| Compound | Space group | Method | Remark | Result |
|---|---|---|---|---|
| Cs₂LiInI₆ | P4/mmm | GGA-PBEsol | - | cell volume (10 atoms) 409.9 Å³ |
| ScMn₂Co₂Ni₂Sb₃ | I-4m2 | r²SCAN | - | cell volume 323.0 Å³; number of formula units Z 2 |
| AlS | Fmm2 | r2SCAN+rVV10 | - | cell volume (16 atoms) 353.3 Å³; volume per atom 22.08 Å³ |
| C₄₆H₄₄N₆S₂ | P-1 | rVV10 | - | cell volume (Z = 1) 934.9 Å³; volume per atom 9.540 Å³ |
| GaAs | P6₃/mmc | r²SCAN | - | cell volume (4 atoms) 76.44 Å³; volume per atom 19.11 Å³ |
| KBiS₂ | P-3m1 | GGA-PBEsol | - | cell volume (Z = 1) 107.5 Å³ |
| zinc blende GaP | - | PET-OMat-S+D3(BJ) (machine-learned potential) | - | cell volume (Z = 4) 161.4 Å³ |
| rutile NbO₂ | - | GGA-PBEsol | - | cell volume 70.13 Å³; number of formula units Z 2 |
| ordered Cd₀.₇₅Zn₀.₂₅O | P-43m | r²SCAN | - | cell volume 120.2 Å³; number of atoms in the cell 8 |
| SnMoSe2Te2 | P3m1 | PBE+D3(BJ) | - | cell volume (Z = 1) 148.2 Å³ |
| tetragonal BaFe2As2 | I4/mmm | PET-OMat-S (machine-learned potential) | - | cell volume 201.3 Å³; number of formula units Z 2; volume per atom 20.13 Å³ |
| Zr4Cu7Al4 | P-43m | r²SCAN | - | cell volume 232.9 Å³; number of atoms in the cell 15 |
| Pb₂CdS₃ | Immm | r²SCAN | - | cell volume (12 atoms) 294.3 Å³ |
| Ag₃TlZrS₄ | P-43m | r²SCAN | - | cell volume (Z = 1) 246.2 Å³ |
| La3Pd5Al6 | Pmmn | r²SCAN | - | cell volume 548.8 Å³; number of formula units Z 2 |
| PaO(OH)Se | P2₁/m | r²SCAN | - | cell volume (Z = 2) 135.7 Å³; volume per atom 13.57 Å³ |
| LuNi₂B₂C | I4/mmm | r²SCAN | - | cell volume (Z = 2) 124.8 Å³ |
| V2HfWS8 | Pmm2 | rVV10 | - | cell volume 230.1 Å³; number of atoms in the cell 12 |
| Na₂TaNbO₆ | P4/mmm | GGA-PBEsol | - | cell volume 122.7 Å³; number of atoms in the cell 10 |
| B2 ScAg | - | HSE06 | - | cell volume (Z = 1) 40.46 Å³; volume per atom 20.23 Å³ |
| LaBi₂O₄I | P4/mmm | MACE-MPA-0 (machine-learned potential) | - | cell volume 159.5 Å³; number of atoms in the cell 8 |
| Sn3Pt2S10 | C2/m | rVV10 | - | cell volume (30 atoms) 669.3 Å³; volume per atom 22.31 Å³ |
| NiAl6Si2 | P-62m | r²SCAN | - | cell volume (Z = 1) 136.8 Å³ |
| Cu₃Sn | P6₃/mmc | MACE-MPA-0 (machine-learned potential) | - | cell volume 116.0 Å³; number of atoms in the cell 8 |
| KLiZnO2 | C2/m | r²SCAN | - | cell volume (20 atoms) 264.4 Å³ |
| NiIn6 | P4/mmm | BEEF-vdW | - | cell volume (Z = 1) 177.9 Å³; volume per atom 25.42 Å³ |
| MnCr₂Te₄ | Fd-3m | r2SCAN+rVV10 | - | cell volume (Z = 8) 1507 Å³ |
| Li2MnCoAs2 | P-4m2 | GGA-PBE | doubtful | cell volume (Z = 1) 90.83 Å³ |
| HgCd2Se3 | Cc | r2SCAN+rVV10 | - | cell volume (24 atoms) 686.2 Å³ |
| Cu₅Si | P-62m | GGA-PBEsol | - | cell volume 68.46 Å³; number of atoms in the cell 6 |
| AgAlSe₂ | Fdd2 | PET-OMat-S (machine-learned potential) | - | cell volume (Z = 8) 808.9 Å³ |
| FeO | Fm-3m | r2SCAN+U | - | cell volume (8 atoms) 83.04 Å³ |